1. monoclinic KBOF2 (space group #14), O vacancy (V_O), 4e site (0.14, 0.24, 0.63): DD-RSH-CAM (remark: further charges may be stable) (0/2+) defect level above the top of the valence band 6.12 eV, (0/2+) defect level below the bottom of the conduction band 5.92 eV
2. Zn2TiSnO6 (space group R3): HSE06 hybrid DFT E_f -2.03 eV per atom
3. orthorhombic magnesium hafnium nitride (MgHfN2) (space group #62): r2SCAN shifted to the HSE06 gap calculated blueshift of the absorption onset from the bandgap 0.55 eV, direct absorption edge (α = 10 μm⁻¹) 3.78 eV, α_dir(589 nm) 0.00 per μm, maximum theoretical PV efficiency for a 0.5-micrometer-thick absorber (direct absorption only) 3.6 %
4. Cr2Ta3O12 (space group P2/c): r2SCAN meta-GGA E_f -2.42 eV per atom
5. tetragonal ordered Mg0.5Zn0.5Se (space group #115): HSE06 hybrid DFT calculated VBM–CBM gap 2.94 eV
6. monoclinic platinum tin sulfide (Pt2SnS6) (space group #12), Pt vacancy (V_Pt), at the allowed chemical potentials that minimize its formation energy: r2SCAN+rVV10 with HSE06 band edges defect formation energy with EF halfway between the VBM and CBM 2.91 eV
7. tetragonal ordered Mg0.4Zn0.6O (space group #139), biaxial ε∥ = +2%, (001) plane: r2SCAN meta-GGA energy difference ΔE with respect to the unstrained lattice 6.174 meV atom⁻¹, mean in-plane normal stress in the tension-positive convention 4.989 GPa
8. fluorite-type NiSi2(111)/hexagonal Zr3Al3C5(0001) junction: r2SCAN+rVV10 work of separation per unit area 2.46 J m-2, shortest distance across the interface 2.49 Å, contact potential difference (CPD) 1.94 eV
9. hexagonal BaZn(CO3)F2 (space group #176), Li substitutional on Zn (Li_Zn), at the allowed chemical potentials that minimize its formation energy: r2SCAN with HSE06 band edges (remark: further charges may be stable) E_f(q = 0, EF = E_VBM) 1.25 eV, E_f(q = -1, EF = E_VBM) 2.99 eV
10. tetragonal magnesium manganese gold nitride (MgMn2AuN) (space group #123): r2SCAN meta-GGA optical absorption per unit volume of a small spherical particle in water between 400 and 700 nm 21 μm²/μm³, optical absorption per unit volume of a small spherical particle in water between 700 and 1350 nm 9.7 μm²/μm³
11. (11-20) rhombohedral AuSiP surface (space group #160), AuSiP termination above AuSiP, from the bulk band edges: r2SCAN meta-GGA surface EA 4.81 eV
12. orthorhombic calcium copper nickel nitride (Ca2CuNiN2) (space group #47): r2SCAN meta-GGA magnetic moment per atom 0.00 μ_B/atom
13. Fe5Pd6Au (space group Immm): r2SCAN meta-GGA Fe–Pd nearest-neighbor distance 2.60 Å, minimum Fe–Fe interatomic distance 2.66 Å, Pd–Au nearest-neighbor distance 2.76 Å
14. rhombohedral strontium hexafluorosilicate (SrSiF6) (space group #148): r2SCAN meta-GGA magnetic moment per atom 0.00 μ_B/atom
15. CoAl2O4 (space group Fd-3m): r2SCAN+U shear modulus 100 GPa, elastic modulus (E) 260 GPa, ν 0.30, ρ 4.41 g/cm3, bulk modulus B 211 GPa, elastic anisotropy (universal index) 0.80; vs observed: Young's modulus 285 GPa (ceramic, 298 K, extrapolated to zero porosity), density 4.43 g/cm³ (spinel)
16. Sr6Y2Al4O15 (space group C2), interstitial H, in the growth that favours it most: r2SCAN with HSE06 band edges defect formation energy with EF halfway between the VBM and CBM 0.59 eV